Simulation summary

Compound & Space group & Theory & Result \\
\hline
TiMoSi & F-43m & PBEsol & unit cell volume 206.2 Å³; number of atoms in the cell 12 \\
Mg2NbN3 & Ccc2, no. 37 & r2SCAN & unit cell volume (Z = 8) 730.6 Å³; volume per atom 15.22 Å³ \\
VRh2Ag & Ama2, no. 40 & r2SCAN+D3(BJ)-ATM+SOC & unit cell volume 226.3 Å³; number of atoms in the cell 16; volume per atom 14.14 Å³ \\
strontium titanium oxide (SrTiO3) & R3m, no. 160 & LDA & unit cell volume (hexagonal axes) 173.2 Å³; number of formula units Z 3 \\
Li5Fe3F12 & P1 & r2SCAN+U & unit cell volume 207.0 Å³; number of atoms in the cell 20 \\
Ti3Ta3Al2C4 & P3m1, no. 156 & PET-OMAD-S (machine-learned potential) & unit cell volume (12 atoms) 152.2 Å³ \\
Al2GeSe & I-42d, no. 122 & optB88-vdW & unit cell volume (Z = 4) 398.8 Å³; volume per atom 24.92 Å³ \\
W4S7Se & P3m1, no. 156 & SevenNet-l3i5+D3(BJ) (machine-learned potential) & unit cell volume 212.8 Å³; number of formula units Z 1 \\
rock-salt zinc(II) oxide & Fm-3m, no. 225 & PBEsol+U & unit cell volume (8 atoms) 77.96 Å³ \\
PbPo & Fm-3m & r2SCAN & unit cell volume 296.2 Å³; number of formula units Z 4 \\
α-silicon nitride & P31c, no. 159 & non-SCC DFTB (tight binding) & unit cell volume (Z = 4) 291.0 Å³ \\
ZnSc15N16 & Im-3m, no. 229 & r2SCAN & unit cell volume 724.5 Å³; number of formula units Z 2 \\
BaSnS2 & P21/c, no. 14 & PET-OMAD-S+D3(BJ) (machine-learned potential) & unit cell volume 417.1 Å³; number of atoms in the cell 16 \\
Cs3VO2S2 & Imm2 & r2SCAN+rVV10 & unit cell volume 490.4 Å³; number of formula units Z 2 \\
carbon dioxide phase I & - & r2SCAN+D3(BJ) & unit cell volume 162.4 Å³; number of formula units Z 4 \\
LaFe4Si2 & Cmmm & r2SCAN & unit cell volume (14 atoms) 220.2 Å³; volume per atom 15.73 Å³ \\
HfRhIrSn & F-43m & r2SCAN-L & unit cell volume 275.1 Å³; number of atoms in the cell 16; volume per atom 17.19 Å³ \\
K2MgTe2 & Ibam, no. 72 & r2SCAN+rVV10 & unit cell volume 738.6 Å³; number of formula units Z 4 \\
BaNi2Zn9 & I41/amd & r2SCAN & unit cell volume (Z = 4) 757.9 Å³ \\
La3ZnN3 & P4/mmm, no. 123 & r2SCAN & unit cell volume 127.1 Å³; number of formula units Z 1 \\
Zr3Ti3Ge2Si & P-62m, no. 189 & PET-OMat-S (machine-learned potential) & unit cell volume 162.5 Å³; number of formula units Z 1 \\
cubic magnesium nitride & - & r2SCAN & unit cell volume (Z = 16) 980.0 Å³ \\
LiCo(CN2)2 & Pnnm, no. 58 & r2SCAN & unit cell volume 148.8 Å³; number of atoms in the cell 16 \\
Ge3Si & R3m, no. 160 & Tersoff (force field) & unit cell volume (hexagonal axes) 263.2 Å³; number of formula units Z 3 \\